DFT results

Crystal  Symmetry  System  Theory  Remark  Result
Ca4Bi2O  I4/mmm  electrons  HSE06 + SOC  -  highest power factor over relaxation time (300 K) 4.9 ×10¹⁰ W/(m K² s); highest power factor over relaxation time (600 K) 17 ×10¹⁰ W/(m K² s); highest power factor over relaxation time (900 K) 33 ×10¹⁰ W/(m K² s)
KLiSnCl6  P-31c, no. 163  -  r²SCAN + SOC  -  valence spin splitting 0.00 meV; valence spin splitting coefficient α 0.00 eV Å; conduction spin splitting 0.00 meV; conduction spin splitting coefficient α 0.00 eV Å
α-aluminium oxide  -  O–La defect pair (O_i–La_Al)  PBE0  -  binding energy (positive if they attract) (La_Al(+1) + O_i(+1) → La_Al–O_i(+2)) 0.57 eV; binding energy (positive if they attract) (La_Al(0) + O_i(+1) → La_Al–O_i(+1)) 0.91 eV; binding energy (positive if they attract) (La_Al(0) + O_i(0) → La_Al–O_i(0)) 0.73 eV; binding energy (positive if they attract) (La_Al(0) + O_i(-2) → La_Al–O_i(-2)) 0.69 eV
AgRuO4  I-4, no. 82  -  HSE06  -  theoretical band gap 0.1 eV
hcp cobalt metal  P63/mmc, no. 194  uniaxial strain ∥ [1-100]: +2%  PBEsol  without LO-TO splitting  highest zone-center phonon frequency 266 cm-1
LaMg2Ni9 (10-11) surface  R-3m, no. 166  half a layer of La termination above Ni  r2SCAN  -  outer atoms move out from slab middle (La) -0.06 Å
TmMg2SbN4  P2/c, no. 13  -  r²SCAN+rVV10  -  shear modulus 136 GPa; Young's modulus 325 GPa
Ti3O3N2  Cm, no. 8  -  r2SCAN  -  highest polar longitudinal frequency 896 cm-1
AgMgPO4  I-4, no. 82  -  r2SCAN  signs depend on the cell's orientation  ions' part of the Pockels coefficient (r13) 2.54 pm/V; ions' part of the Pockels coefficient (r51) 1.79 pm/V; ions' part of the Pockels coefficient (r63) -0.72 pm/V; ions' part of the Pockels coefficient (r41) -0.59 pm/V
ordered Hf0.5Zr0.25Ti0.25N  C2/m, no. 12  (100) in-plane biaxial strain of +3%  SCAN  -  density of states within about 0.2 eV of the Fermi level 0.370 states/eV per atom
Hf2Zr6Fe  P-62m, no. 189  -  r2SCAN  -  mean Bader basin volume (Hf) 29.1 Å³; mean Bader basin volume (Zr) 19.3 Å³; mean Bader basin volume (Fe) 22.3 Å³
Pm2Ti2O7  Fd-3m, no. 227  -  r2SCAN  -  bulk modulus 200 GPa
lead titanium oxide  P21/m, no. 11  -  r²SCAN+rVV10  -  electrons per atom (filled shells, O 2p) 4.9; band centre from the valence band top (filled shells, O 2p) -2.51 eV
AgGaSiSe4  I-4, no. 82  -  r²SCAN+rVV10  -  rms displacement at 298 K (Ag, c) 0.154 Å; rms displacement at 298 K (Ag, perpendicular to c) 0.159 Å; rms displacement at 298 K (Ga, c) 0.114 Å; rms displacement at 298 K (Ga, perpendicular to c) 0.109 Å; rms displacement at 298 K (Si, c) 0.102 Å; rms displacement at 298 K (Si, perpendicular to c) 0.109 Å
ordered Ga0.25Al0.75P0.75As0.25  P3m1, no. 156  -  r2SCAN  -  lowest optical phonon at the zone centre (negative if imaginary) 70.26 cm⁻¹; mean electronic relative permittivity 8.053; long-wavelength refractive index (mean over directions) 2.838
Co7Ni2  P-31m, no. 162  -  r2SCAN  -  mean Bader charge (Co) 0.04 e; mean Bader charge (Ni) -0.15 e
V6AlGe  Pm-3, no. 200  -  r2SCAN  -  elastic constant (C11) 299 GPa; elastic constant (C12) 126 GPa; elastic constant (C44) 42.2 GPa
Rh3PtB  C2/m, no. 12  -  r2SCAN  -  states at Fermi level with spin-orbit coupling 1.02 per eV per atom; cohesive energy with spin-orbit coupling 5.57 eV/atom
SrCaLaBiO6  Pc, no. 7  -  r2SCAN  -  bulk over shear modulus 2.09; longitudinal sound speed 5.53 km/s; transverse sound speed 2.99 km/s; mean sound speed 3.34 km/s; Debye temperature 404 K; minimum lattice thermal conductivity 1.1 W/(m K)
chromium diselenide  -  ultrathin sheet  LDA  not the ground state  density of states within about 0.2 eV of the Fermi level 1.158 states/eV per atom; spin polarisation near the Fermi level 68.86 %; largest spin moment on one atom 1.952 μB
ordered FrCd0.5Zn1.5F6  R-3m, no. 166  -  r2SCAN  -  electrons per atom (filled shells, Cd 4d) 9.9; band centre from the Fermi level (filled shells, Cd 4d) -5.24 eV; electrons per atom (filled shells, Zn 3d) 9.7; band centre from the Fermi level (filled shells, Zn 3d) -4.12 eV; electrons per atom (filled shells, F 2p) 5.7; band centre from the Fermi level (filled shells, F 2p) -2.21 eV
BaIn2Si3O10  P21/m  -  r2SCAN  -  electron density of states mass 0.43 m_e; effective density of conduction states at 300 K 7.1e+18 per cm³; distance to the next conduction band 1.09 eV; hole mass 6.0 m_e; hole density of states mass 7.8 m_e; effective density of valence states at 300 K 5.5e+20 per cm³
CaY2SnO6  R3, no. 146  -  HSE06  -  theoretical band gap 5.3 eV
B5Bi2As2Sb  R3m  +1% biaxial strain in the (0001) plane  PBEsol  -  volume 17 Å³/atom